- InAg₃Sr₂ [Cm, monoclinic]: PET-OMat-S (machine-learned potential) lowest q = 0 optical phonon frequency ν_opt (minus sign if imaginary) 52.49 1/cm
- Y3Co7Ni2 [R-3m]: SevenNet-0 (machine-learned potential) C44 38.19 GPa, VRH Poisson's ratio 0.365, polycrystalline longitudinal sound velocity 4.747 km/s, shear sound speed (polycrystalline) 2.186 km/s, Debye temperature from elastic constants 300.6 K